formula; space group; method; lattice thermal conductivity along a at 300 K by the Boltzmann equation in r2SCAN [W/(m K)]; lattice thermal conductivity along b at 300 K by the Boltzmann equation in r2SCAN [W/(m K)]; lattice thermal conductivity along c at 300 K by the Boltzmann equation in r2SCAN [W/(m K)]; free path beyond which half of the heat is carried at 300 K by the Boltzmann equation in r2SCAN [nm]; mean lattice thermal conductivity with one isotope of each element at 300 K by the Boltzmann equation in r2SCAN [W/(m K)]; share of the heat-carrying phonons' scattering that is by four-phonon collisions at 300 K by the Boltzmann equation in r2SCAN [%]
Cu₂BeSiTe₄; I4̄2m; DFT (r2SCAN); 14.44; 14.44; 11.26; 154.8; 13.86; 13.4
Mg₂CdSe₃; Cc; r2SCAN+rVV10; 5.68; 5.01; 5.50; 115.9; 5.46; 15.6